DFT results

| Formula | Space group | System | Method | Result |
|---|---|---|---|---|
| (CH9N6)(C2H3O2N6) | P-1 | - | the Bethe-Salpeter equation (on r2SCAN's bands) | lowest singlet exciton binding energy from the Bethe–Salpeter equation 2.941 eV; singlet–triplet energy gap ΔEST 408.4 meV; oscillator strength of the first bright exciton along its strongest polarization direction 8.9 per nm³; total oscillator strength density of the lowest-lying bright exciton 2.95 per nm³; splitting between the lowest singlet and the first non-dark singlet 1327 meV; first bright exciton energy above S1 1327 meV |
| NaSc(SeO₃)₂ | P-3, No. 147 | - | the Bethe-Salpeter equation (on r2SCAN's bands) | lowest singlet exciton binding energy from the Bethe–Salpeter equation 1.070 eV; first bright exciton energy above S1 0.000 meV; splitting between the lowest singlet and the first non-dark singlet 0.000 meV; total oscillator strength density of the lowest-lying bright exciton 3.19 per nm³; oscillator strength of the first bright exciton along its strongest polarization direction 4.8 per nm³; singlet–triplet energy gap ΔEST 678.8 meV |
| Nd(OH)₂F | P2₁/m, No. 11 | - | the Bethe-Salpeter equation (on r2SCAN's bands) | lowest singlet exciton binding energy from the Bethe–Salpeter equation 0.897 eV; first bright exciton energy above S1 0.000 meV; splitting between the lowest singlet and the first non-dark singlet 0.000 meV; total oscillator strength density of the lowest-lying bright exciton 1.35 per nm³; oscillator strength of the first bright exciton along its strongest polarization direction 4.1 per nm³; singlet–triplet energy gap ΔEST 145.0 meV |
| LiSiC₂ | I-4m2, No. 119 | gap: G0W0 | the Bethe-Salpeter equation (on r2SCAN's bands) | lowest singlet exciton binding energy from the Bethe–Salpeter equation 0.600 eV; first bright exciton energy above S1 250 meV; splitting between the lowest singlet and the first non-dark singlet 250 meV; total oscillator strength density of the lowest-lying bright exciton 0.10 per nm³; oscillator strength of the first bright exciton along its strongest polarization direction 0.3 per nm³; singlet–triplet energy gap ΔEST 65.1 meV |
| Ca2Ge3F15 | P1 | gap: G0W0 | the Bethe-Salpeter equation (on r2SCAN's bands) | lowest singlet exciton binding energy from the Bethe–Salpeter equation 1.869 eV; total oscillator strength density of the lowest-lying bright exciton 0.92 per nm³; oscillator strength of the first bright exciton along its strongest polarization direction 2.7 per nm³; singlet–triplet energy gap ΔEST 1510.5 meV |
| Sn(TeO₃)₂ | P2₁/c, No. 14 | gap: G0W0 | the Bethe-Salpeter equation (on r2SCAN's bands) | lowest singlet exciton binding energy from the Bethe–Salpeter equation 0.793 eV; first bright exciton energy above S1 0.000 meV; splitting between the lowest singlet and the first non-dark singlet 0.000 meV; total oscillator strength density of the lowest-lying bright exciton 1.33 per nm³; oscillator strength of the first bright exciton along its strongest polarization direction 4.0 per nm³; singlet–triplet energy gap ΔEST 625.6 meV |
| Ti₃GeO₈ | C222, No. 21 | - | the Bethe-Salpeter equation (on r2SCAN's bands) | lowest singlet exciton binding energy from the Bethe–Salpeter equation 0.379 eV; singlet–triplet energy gap ΔEST 29.2 meV; oscillator strength of the first bright exciton along its strongest polarization direction 0.4 per nm³; total oscillator strength density of the lowest-lying bright exciton 0.13 per nm³; splitting between the lowest singlet and the first non-dark singlet 0.000 meV; first bright exciton energy above S1 0.000 meV |